Calculated properties

formula, space group, case, theory, remark, result
rock-salt MgO, -, N-Al pair (N_O–Al_Mg), HSE06 hybrid DFT, Al_Mg–N_O(+4) may not be converged; shallow levels aren't counted, maximum stable defect charge q 4 e
beta-Ga₂O₃, No. 12, vacancy-Ti pair (V_O–Ti_Ga), HSE06 hybrid DFT, shallow levels aren't counted, maximum stable defect charge q 3 e; minimum stable charge 0 e
ZnGaInO₄, No. 10, "F-Sn pair (Fᵢ–Sn_Ga), chemically ordered alloy", HSE06 hybrid DFT, shallow levels aren't counted, maximum stable defect charge q 1 e; minimum stable charge 0 e
2H-WSe₂, -, tungsten–selenium divacancy (V_W–V_Se), HSE06 hybrid DFT, shallow levels aren't counted, maximum stable defect charge q 0 e
quartz (SiO₂), No. 154, Zr-S pair (Zr_Si–S_O), HSE06 hybrid DFT, S_O–Zr_Si(+3) may not be converged; shallow levels aren't counted, maximum stable defect charge q 3 e
zinc-blende ZnS, No. 216, interstitial H, HSE06 hybrid DFT, shallow levels aren't counted, maximum stable defect charge q 1 e; minimum stable charge -1 e